Calculated properties

When intermetallic HfRu11 [P-62m] is calculated with DFT-r2SCAN, the cell volume V is 168.4 Å³, the number of formula units Z is 1 and the volume per atom is 14.03 Å³. When BeZn2 [Amm2] is calculated with DFT (LDA), the cell volume is 137.3 Å³ and the number of formula units Z is 4. We ran DFT-r2SCAN on Ag3CdO4 [P-43n] and found that its volume of the unit cell (Z = 2) is 213.4 Å³. When Lu6Co2Ga [Immm] is calculated with DFT-r2SCAN, the cell volume V is 794.2 Å³ and the number of atoms in the cell is 36. We ran DFT-r2SCAN on Gd2(CN2)3 [R-3c] and found that its cell volume V (hexagonal axes) is 1117 Å³, its number of formula units Z is 6 and its volume per atom is 16.93 Å³. When intermetallic Nb3CoBi [P21/m] is calculated with DFT-HSE06, the cell volume V (Z = 2) is 182.4 Å³. We ran rev-vdW-DF2 on AuFeOS [R3m] and found that its conventional cell volume (hexagonal axes, 12 atoms) is 176.8 Å³. When In2AlN3 [P3m1] is calculated with DFT-PBE, the volume of the conventional unit cell (6 atoms) is 85.80 Å³.